Simulation summary

DFT-r2SCAN run on orthorhombic Ti6Ge5 (No. 72) finished: density of electronic states at ε_F = 0.85 per eV per atom
DFT-r2SCAN run on La2Ru2Si2B (C2/m) finished: density of electronic states at ε_F = 0.44 per eV per atom
DFT-r2SCAN run on FeIr3Al4 (I4/mmm) finished: density of electronic states at ε_F = 0.17 per eV per atom
DFT-r2SCAN run on rhombohedral La4CeTh3N8 (No. 166) finished: density of electronic states at ε_F = 0.40 per eV per atom
DFT-r2SCAN run on tetragonal Ti2Al3 (No. 83) finished: density of electronic states at ε_F = 0.59 per eV per atom
DFT-r2SCAN run on La4Ir2Ag5 (P2/m) finished: density of electronic states at ε_F = 0.44 per eV per atom
DFT-r2SCAN run on orthorhombic LaMg10Ag2 (No. 69) finished: density of electronic states at ε_F = 0.49 per eV per atom
r2SCAN+rVV10 run on tetragonal Y5InSe4 (No. 87) finished: density of electronic states at ε_F = 0.32 per eV per atom
DFT-r2SCAN run on monoclinic Cu3Se2F2 (No. 14) finished: density of electronic states at ε_F = 0.14 per eV per atom
r2SCAN+rVV10 run on monoclinic BaInGe2Se6 (No. 15) finished: density of electronic states at ε_F = 0.23 per eV per atom
DFT-r2SCAN run on rhombohedral CoAuGe2 (No. 166) finished: density of electronic states at ε_F = 0.38 per eV per atom
DFT-r2SCAN run on monoclinic Hf3NiGe3 (No. 12) finished: density of electronic states at ε_F = 0.42 per eV per atom
DFT-r2SCAN run on Hf2Pt2In (P4/mbm) finished: density of electronic states at ε_F = 0.40 per eV per atom
DFT-r2SCAN run on monoclinic Ta2V4Au3C3 (No. 15) finished: density of electronic states at ε_F = 0.66 per eV per atom
DFT-r2SCAN run on orthorhombic SrPd5Bi2 (No. 71) finished: density of electronic states at ε_F = 0.47 per eV per atom
DFT-r2SCAN run on Rh2CuB (Cmcm) finished: density of electronic states at ε_F = 0.67 per eV per atom
DFT-r2SCAN run on hexagonal IrPtZn4Si2 (No. 187) finished: density of electronic states at ε_F = 0.14 per eV per atom
DFT-r2SCAN run on tetragonal Sc5Mg2Ag2Zn (No. 127) finished: density of electronic states at ε_F = 0.81 per eV per atom
DFT-r2SCAN run on CrRhGa2 (Fm-3m) finished: density of electronic states at ε_F = 0.47 per eV per atom
DFT-r2SCAN run on hexagonal TmNi3Ga2 (No. 191) finished: density of electronic states at ε_F = 0.44 per eV per atom
DFT-r2SCAN run on monoclinic Ti3PdZn6 (No. 11) finished: density of electronic states at ε_F = 0.47 per eV per atom
DFT-r2SCAN run on Sr9Pb3N2 (P-3m1) finished: density of electronic states at ε_F = 0.47 per eV per atom
DFT-r2SCAN run on rhombohedral Sc3IrO (No. 167) finished: density of electronic states at ε_F = 0.90 per eV per atom
DFT-r2SCAN run on hexagonal Y3Rh2PtIn3 (No. 189) finished: density of electronic states at ε_F = 0.55 per eV per atom